Calculated properties

Sc<sub>4</sub>AsTe<sub>4</sub> [C2/m], (001) surface, terminated by Te over Sc and Te by r²SCAN+rVV10 -> tensile surface stress averaged over directions 0.3 N/m
LaAuAl<sub>3</sub> [I4mm] by r²SCAN -> superconducting temperature at other mu star (0.10) 0.00 K, superconducting temperature at other mu star (0.16) 0.00 K
PtAg [R-3m], on the lattice of PtPd by EAM (force field) -> lowest optical phonon at the zone centre (negative if imaginary) 89.59 cm⁻¹
Ba<sub>3</sub>Cu<sub>6</sub>SiGe<sub>2</sub> [C2/m] by r²SCAN -> theoretical band gap 0.00 eV
Cs<sub>2</sub>TiTe<sub>3</sub> [Cmcm] by r²SCAN+rVV10 -> mean Bader basin volume (Cs) 41.0 Å³, mean Bader basin volume (Ti) 12.0 Å³, mean Bader basin volume (Te) 51.9 Å³
Fr<sub>3</sub>V<sub>2</sub>Br<sub>9</sub> [P6<sub>3</sub>/mmc] by r²SCAN+U+rVV10 -> sizes of spin moments (with spin-orbit coupling, V) 1.82 μB, net spin moment (with spin-orbit coupling) 4.00 μB per formula unit
CuNiPdSe4 [Imma] by r²SCAN + SOC -> spin magnetisation 0.08 T
Sc<sub>2</sub>Pt [P-62m] by r²SCAN -> resistivity times mean free path along worst axis 30.8 ×10⁻¹⁶ Ω m²
CaBeO2 [P3121] by r²SCAN -> density 3.21 g/cm³, energy above competing phases 33 meV/atom, cohesive energy 5.96 eV/atom
NiTaVO<sub>6</sub> [C2/m] by HSE06, on the structure from r²SCAN -> electronic permittivity 5.29
Pd<sub>4</sub>Cu<sub>5</sub>Sb [P-1] by r²SCAN -> volume 13.9 Å³ per atom
BaMg<sub>2</sub>V<sub>2</sub>O<sub>8</sub> [I4<sub>1</sub>/acd], at a temperature of 300 K by r²SCAN -> lattice thermal conductivity (a) 2.4 W/(m K), lattice thermal conductivity (b) 2.4 W/(m K), lattice thermal conductivity (c) 4.4 W/(m K)